First-principles data

1. KHgP3O9 in P212121, #19: r2SCANh ΔH_f -2.1 eV/atom
2. C4H12N4O7Zn in P-1, #2: r2SCAN+rVV10 EFG V_zz (Zn) -9.22 ×10²¹ V/m², EFG asymmetry parameter η at the Zn site 0.60, Zn NQCC (absolute value) 27.2 MHz, highest ν_NQR(Zn) 7.68 MHz
3. tetragonal SrWO4(001) with a rhombohedral LaCuO3(01-12) overlayer: r2SCAN+rVV10 shortest interatomic distance across the interface 2.47 Å, interface dipole potential step ΔV -0.97 eV
4. Mg3Nb2O8 in C2/m: HSE06+BSE binding energy E_bind of the lowest momentum-direct exciton 1.695 eV, first bright exciton energy E_X 4.707 eV, index of refraction at 589 nm (excitons included) 1.970
5. K2Ti(IO3)6 in R-3, at 600 K: r2SCAN lattice thermal conductivity along the a axis within a single 100 nm grain 1.0 W/(m·K), lattice contribution to the thermal conductivity along b within one grain of size 100 nm 1.0 W/(m·K), κ_L along c in a single 100 nm grain 0.93 W/(m·K)
6. Ba2CrS4 in Pnma, #62: r2SCAN+rVV10 spin splitting between the valence band edges 0.98 eV, absolute difference between majority- and minority-spin CBM energies 0.68 eV
7. Cu2HgSiSe3S in Cm, #8: r2SCAN highest polar LO phonon frequency 481 cm^-1
8. Mo3Si4C7 in R3m, at 2.5 GPa: PBEsol calculated bandgap energy 0.0 eV
9. BaCaBiTaO6 in Cm, #8: PBEsol softest optical mode frequency at q = 0 (negative if unstable) -58.50 cm^-1, direction-averaged optical dielectric constant 5.582, long-wavelength refractive index n_∞ averaged over polarisation directions 2.362
10. LaYPdAu in Amm2, #38: r2SCAN (remark: metallic, and in good metals electrons carry most of the heat) K/μ 3.31, v_l 3.54 km s⁻¹, v_t 1.64 km s⁻¹, average acoustic velocity 1.85 km s⁻¹, characteristic Debye temperature Θ 189 K, minimum lattice thermal conductivity 0.44 W/(m·K)
11. Sc4Ag3In2 in C2/m, #12: r2SCAN ΔH_f -0.3 eV/atom
12. Hf2PtS2TeSe3 in Cm: r2SCAN+D3(BJ) calculated density 7.500 g/cm^3, nearest-neighbor distance averaged over all atoms 2.538 Å, a 14.18 Å, lattice parameter b 3.719 Å, unit-cell parameter c 8.647 Å, β (conventional cell) 107.8 degrees
13. pabstite (BaSnSi3O9), Ba-site Tm (Tm_Ba), in the growth that favours it most: r2SCAN with HSE06 band edges formation energy at the VBM for charge state +1 -1.15 eV, formation energy at the VBM for charge state -1 7.56 eV
14. CaLa3Sn2 in Ibam: r2SCAN average net Bader charge per Ca atom 1.20 e, average net Bader charge per La atom 1.03 e, average net Bader charge per Sn atom -2.15 e
15. Li6Ru2O7 in P-1, #2: HSE06 calculated E_g^dir 0.99 eV
16. SrLaZnSbO6 in P-1: r2SCAN magnetization M 0.0 Bohr magnetons per atom
17. Cu2MgSiS4 in I-42m, #121, electron transport: HSE06 + spin-orbit coupling thermoelectric power (TEP) at 300 K with doping of 1e+18 per cubic centimetre -327 uV/K, thermoelectric power (TEP) at 300 K with doping of 1e+19 per cubic centimetre -147 uV/K, thermoelectric power (TEP) at 300 K with doping of 1e+20 per cubic centimetre -59 uV/K, thermoelectric power (TEP) at 300 K with doping of 1e+21 per cubic centimetre -56 uV/K
18. VOCl in Pmmn, #59, on the r2SCAN+U+rVV10 structure: HISS calculated bandgap energy 4.4 eV [experiment: band gap 2.1 eV]
19. NbIr4Al5 in P4/mmm, #123: PBEsol+DMFT largest lasting magnetic moment of any d shell in the paramagnetic regime 0.074 Bohr magnetons, max. instantaneous d moment 1.697 Bohr magnetons, quasiparticle mass enhancement factor m*/m_b 1.039
20. Ir5InGa4 in P4/mmm: r2SCAN G 78.7 GPa, elastic modulus (E) 212 GPa, ν 0.35, calculated density 15.6 g/cm^3, bulk modulus of elasticity 230 GPa, universal anisotropy 0.20
21. TmTa2N4 in Cmcm, #63: r2SCAN calculated density 12.15 g/cm^3, E_compound − E_competing phases -79 meV/atom, DOS(E_F) 0.15 per eV per atom
22. Ti2Ge3Si in Pmma, neutral Si vacancy, Si-rich: r2SCAN formation energy before relaxation 0.80 eV, change in net magnetisation 0.0 Bohr magnetons
23. beta-Si3N4, O-Ge pair (O_i–Ge_Si): HSE06 (remark: the host may rearrange around Ge_Si–O_i(-2); shallow levels aren't counted) q_min (most negative stable charge) -2 e
24. NiAs-type MnSe in P63/mmc: r2SCAN phonon free energy at 50 K 24 meV/atom, phonon free energy at 100 K 20 meV/atom, phonon free energy at 200 K -3 meV/atom, phonon free energy at 298 K -37 meV/atom, phonon free energy at 600 K -185 meV/atom, phonon free energy at 1000 K -441 meV/atom
25. La8Si3Te4S in R-3m, #166: r2SCAN+rVV10 EFG V_zz (Si) 0.37 ×10²¹ V/m², EFG asymmetry parameter η at the Si site 0.65, EFG V_zz (S) 0.43 ×10²¹ V/m², EFG asymmetry parameter η at the S site 0.00, S NQCC (absolute value) 0.728 MHz, highest ν_NQR(S) 0.364 MHz
26. Sr3Al in P4/mmm: r2SCAN G 11.7 GPa, elastic modulus (E) 28.9 GPa, ν 0.23, calculated density 2.79 g/cm^3, bulk modulus of elasticity 18.0 GPa, universal anisotropy 0.44
27. In2Ga3N4Sb in R3m, #160: PET-MAD-S 1.6 (machine-learned potential) incompressibility 72 GPa
28. GeV2O4F2 in Pnma, #62, (0 1 0) face, F-terminated, with VO beneath, from the bulk band edges: r2SCAN+U surface ionization energy 7.0 eV
29. InMo3Te3 in P63/m, holes: r2SCAN + spin-orbit coupling (remark: The undoped crystal's own electrons and holes change the coefficient by 10 μV/K or more up to 10²⁰ per cm³ at 300 K, up to 10²⁰ at 600 K and up to 10²⁰ at 900 K, and the second set's often at heavier doping and lower temperature too. Those values, of which some even have their sign reversed, hang on the overlap, and on giving electrons and holes the same relaxation time. r2SCAN can close a real gap) thermoelectric power (TEP) at 600 K with doping of 1e+18 per cubic centimetre 2 uV/K, thermoelectric power (TEP) at 600 K with doping of 1e+19 per cubic centimetre 2 uV/K, thermoelectric power (TEP) at 600 K with doping of 1e+20 per cubic centimetre -1 uV/K, thermoelectric power (TEP) at 600 K with doping of 1e+21 per cubic centimetre -20 uV/K
30. TaNi6In in P4/mmm: r2SCAN d_NN(Ni–Ni) 2.54 Å, shortest Ta–Ni bond length 2.54 Å, shortest Ni–In bond length 2.59 Å
31. Cu3AuAg6 in C2, #5: MACE-MPA-0 (machine-learned potential) Debye temperature Θ_D from the average sound velocity 210.7 K
32. Pt5ZnAl2 in Cmmm, #65: r2SCAN average net Bader charge per Pt atom -0.99 e, average net Bader charge per Zn atom 0.63 e, average net Bader charge per Al atom 2.15 e